RbMgI3 (space group No. 62), at 300 K by r2SCAN+rVV10 -> frequency below which phonons contribute 50% of κ_L in 100 nm grains 33 cm-1, frequency below which phonons contribute 90% of κ_L in 100 nm grains 79 cm-1
Sr2AuCu (space group No. 225) by AM05 -> formation energy -0.2 eV atom⁻¹
Sr2Pd2Ga (space group No. 43) by r²SCAN -> hyperbolic bandwidth 0.00 eV, average interband ε₂ between 800 and 2500 nm 39
LaIBrF (space group R3m) by r2SCAN+rVV10 -> formation energy -2.9 eV atom⁻¹
Ca5Ga2Al (space group No. 140) by r²SCAN -> B 32.4 GPa
La4P2TeSe (space group No. 10) by r2SCAN+rVV10 -> unscreened intraband plasma energy 3.56 eV, minimum unscreened plasma energy over polarizations 3.08 eV, lowest plasmon excitation energy 1.48 eV, width of the transparency window above the plasmon 0.51 eV, solar absorptance of an opaque sample 63 %, visible light transmittance of a 10 nm film 68 %
LaRuBN (space group No. 129) by PBEsol (remark: doubtful) -> resistivity ρ at 300 K 27 uOhm cm
Sr3La2PuTe6 (space group C2/m) by r2SCAN+rVV10 -> formation energy -1.8 eV atom⁻¹